Compound & Symmetry & Theory & Remark & Result \\
\hline
LaYGa2 & P4/mmm & DFT-PBEsol & - & resistivity ρ at 300 K 36.3 μΩ·cm \\
GeVO4 & I41md & DFT-HSE06 & - & calculated VBM–CBM gap 2.84 eV \\
AuHf$_{4}$Rh & P4/mmm, No. 123 & PET-MAD-S 1.6 (machine-learned potential) & without LO-TO splitting & top zone-centre optical mode 159 cm⁻¹ \\
Li3TiV4O8 & C2/m & DFT-HSE06 & - & maximum absolute local magnetic moment on V (atomic-sphere integration) 2.06 μB \\
Ga$_{5}$O$_{14}$SnY$_{3}$ & P321, No. 150 & DFT-r2SCAN & signs depend on the cell's orientation & SHG coefficient d$_{11}$ -2.34 pm/V \\
epsilon1-copper germanide & Pmmn, No. 59 & DFT-PBEsol & - & average volume per atom 12.2 Å^3/atom \\
VSn4 & Im-3m & DFT-r2SCAN & - & λ$_{dip}$ (reflectance) 540 nm; minimum reflectance of the dip 53 % \\
Ca2Ga3 & Fdd2 & DFT-r2SCAN & - & abs. cross section per particle volume (small sphere in water, 400–700 nm) 17 μm²/μm³; abs. cross section per particle volume (small sphere in water, 700–1350 nm) 4.4 μm²/μm³ \\